First-principles data

According to MS-PBEl, Sc2SeS in #160 has a unit cell volume (hexagonal axes) of 232.4 Å³ and a number of formula units Z of 3.
According to r²SCAN+rVV10, Cd3Ca2Sr4Sb6 in #6 has a unit cell volume of 1413 Å³ and a number of formula units Z of 3.
At the HSE12s level, In3CuP2S2 in #115 shows a unit cell volume of 188.8 Å³ and a number of formula units Z of 1.
According to MACE-MPA-0 (machine-learned potential), HfSc2C2 in #71 has a unit cell volume of 153.5 Å³, a number of atoms in the cell of 10 and a volume per atom of 15.35 Å³.
According to r2SCAN meta-GGA, InZn3Ag4 in #71 has a unit cell volume of 269.1 Å³ and a number of formula units Z of 2.
At the r²SCAN+rVV10 level, Sr3Pd in Cmcm shows a unit cell volume of 619.5 Å³, a number of atoms in the cell of 16 and a volume per atom of 38.72 Å³.
According to TM, GaCu2Ca in #166 has a unit cell volume (hexagonal axes, Z = 3) of 222.3 Å³.
According to r2SCAN meta-GGA, In2Ni6C in #225 has a unit cell volume of 425.2 Å³ and a number of atoms in the cell of 36.